DFT results

compound; space group; method; result
barium lanthanum sulfide (Ba4LaS5); I4/m; r2SCAN+rVV10; bulk modulus 53 GPa
CrRh4 intermetallic; I4/m; r2SCAN; "site moments (Cr) 2.74 μB; site moments (Rh) -0.30 μB"